Within r2SCAN+rVV10, Pm-3m LaCd(111) on Pm-3m YPt3(111) is found to have an ideal work of separation of 3.22 J m⁻², a d_min (film–substrate) of 2.74 Å and a Φ(LaCd) − Φ(YPt3) of -0.999 eV.
Within r2SCAN+rVV10, Nb(110) in contact with Sn-terminated Ti2SnC(0001) is found to have an ideal work of separation of 3.65 J m⁻², an adhesion energy Wad (capped at twice the metal's surface energy) of 3.65 J m⁻², a Young–Dupré contact angle of 61.9 degrees and an interface distance d_int of 2.38 Å.
hexagonal Zr5Al3C(0001) on cubic GaAs(111)B, lattice match 2 was studied in r2SCAN+rVV10 (remark: this method failed a lab check: work of separation), where its ideal work of separation equals 2.90 J m⁻².
Within r2SCAN+rVV10, rhombohedral Al2O3(0001) on rock-salt TmN(100) is found to have an ideal work of separation of 1.95 J m⁻², a d_min (film–substrate) of 1.86 Å and an interfacial dipole shift of -0.766 eV.
rhombohedral AlF3(10-14) on cubic PbS(110) was studied in r2SCAN+rVV10, where its ideal work of separation equals 0.64 J m⁻², its d_min (film–substrate) equals 2.42 Å and its interfacial dipole shift equals 2.68 eV.
cubic GaSb(100) on cubic Ge(100) was studied in r2SCAN+rVV10, where its ideal work of separation equals 1.30 J m⁻², its d_min (film–substrate) equals 2.43 Å and its interfacial dipole shift equals -0.235 eV.
P63/mmc MoSe2(0001) on P3121 Te(10-10) was studied in r2SCAN+rVV10, where its ideal work of separation equals 0.29 J m⁻², its d_min (film–substrate) equals 3.43 Å and its interfacial dipole shift equals 0.06 eV.
Within r2SCAN+rVV10, bcc Ta(100) on monoclinic TaON(11-1) (remark: this method failed a lab check: work of separation) is found to have an ideal work of separation of 3.37 J m⁻².
Within r2SCAN+rVV10, P21/m HfTe3(001) on P63/mcm Zr5Al3C(10-10) is found to have an ideal work of separation of 1.59 J m⁻², a d_min (film–substrate) of 2.49 Å and a Φ(HfTe3) − Φ(Zr5Al3C) of 0.472 eV.
hexagonal Pt2Ge(11-21) on rhombohedral CaPdF6(01-12) was studied in r2SCAN+rVV10 (remark: this method failed a lab check: work of separation), where its ideal work of separation equals 1.08 J m⁻².
Within r2SCAN+rVV10, Pm-3m LaCd(100) on I-42d CuInTe2(001) (remark: this method failed a lab check: work of separation) is found to have an ideal work of separation of 2.43 J m⁻².
Within r2SCAN+rVV10, orthorhombic Rb2P3(111) on cubic InP(100) is found to have an ideal work of separation of 0.572 J m⁻², a d_min (film–substrate) of 2.67 Å and an interfacial dipole shift of -2.10 eV.
L21 Co2FeAl(100) on orthorhombic OsP2(101) was studied in r2SCAN+rVV10 (remark: this method failed a lab check: work of separation), where its ideal work of separation equals 4.53 J m⁻².
Within r2SCAN+rVV10, fcc Cu(111) on monoclinic Y2GeO5(20-1), lattice match 3 (remark: this method failed a lab check: work of separation) is found to have an ideal work of separation of 0.957 J m⁻².
Within r2SCAN+rVV10, emplectite BiCuS2(001) on rhombohedral CuAlO2(01-12) is found to have an ideal work of separation of 0.752 J m⁻², a d_min (film–substrate) of 2.19 Å and an interfacial dipole shift of 0.373 eV.
cubic BP(110) on cubic InAs(110) was studied in r2SCAN+rVV10, where its ideal work of separation equals 1.15 J m⁻², its d_min (film–substrate) equals 2.09 Å and its interfacial dipole shift equals 0.981 eV.